DFT results

Q: What does r2SCAN + spin-orbit coupling give for negative charge carriers (e⁻) in rhombohedral CuPO3 (R-3)?
A: The S at carrier concentration 1e+18 cm⁻³ and T = 300 K is -486 uV/K, the S at carrier concentration 1e+19 cm⁻³ and T = 300 K is -291 uV/K, the S at carrier concentration 1e+20 cm⁻³ and T = 300 K is -118 uV/K and the S at carrier concentration 1e+21 cm⁻³ and T = 300 K is -25 uV/K.

Task: estimate the HISS result for spinel zinc gallate (Fd-3m).
Answer: band gap calculated with HISS 5.47 eV and calculated excess of the smallest direct bandgap over the fundamental bandgap at the HISS level 0.23 eV

Q: What does r2SCAN meta-GGA give for monoclinic Pt2PdCo2 (C2/m)?
A: The compression modulus is 208 GPa.

Task: estimate the DFT (PBEsol) result for indium-site bismuth (Bi_In) (site 1 of 6) in triclinic Sn3Au5In6Ag (P1) (1 in 12).
Answer: energy of substitution 0.50 eV

Q: What does r2SCAN+rVV10 give for amorphous Zn58Ga22W20 oxide (remark: a learned potential made the glass)?
A: The dens. is 5.75 g cm⁻³.

Q: What does r2SCAN meta-GGA give for tetragonal Al5V2Ge (P-4m2)?
A: The largest local moment is 0.52 Bohr magnetons, the saturation magnetic polarisation Js is 0.00 T, the unsigned degree of spin polarisation at EF is 0.00 % and the energetic preference for ferromagnetism over the lowest-lying alternative ordering is -4.2 meV per magnetic atom.

Task: estimate the HSE06 hybrid DFT result for La4Ti3O12 (P-1).
Answer: ion-clamped dielectric constant 4.84, refraction index 2.20, n_max − n_min 0.094, reflectance in the transparent region below the gap 0.141 and electronic polarizability αe 33.1 Å³ per formula unit

Q: What does r2SCAN meta-GGA give for monoclinic AmNa5O6 (C2/m) (at 300 K)?
A: The lattice thermal conductivity along the a axis within a single 100 nm grain is 2.0 W m-1 K-1, the phonon thermal conductivity in the b direction inside one 100 nm grain is 2.0 W m-1 K-1 and the c-axis κph within one 100 nm crystallite is 2.1 W m-1 K-1.

Q: What does r2SCAN+U give for rutile ferrous fluoride (P42/mnm)?
A: The spacing between the uppermost valence band and the next one of like spin is 1.69 eV.

Task: estimate the r2SCAN meta-GGA result for cubic SnCoMnTi (F-43m) (at 600 K).
Answer: phonon frequency below which 50% of the heat is carried 54 1/cm and phonon frequency below which 90% of the heat is carried 147 1/cm

Q: What does r2SCAN shifted to the HSE06 gap give for B1 cadmium(II) sulfide?
A: The direct optical absorption coefficient α at λ = 589 nm is 0.00 per μm and the ideal solar conversion efficiency of a 0.5 micron thick PV cell without phonon-assisted absorption is 2.4 %.

Q: What does r2SCAN+U give for cubic UAlBa2O6 (Fm-3m)?
A: The largest spin magnetic moment in an atom-centered sphere is 0.89 Bohr magnetons.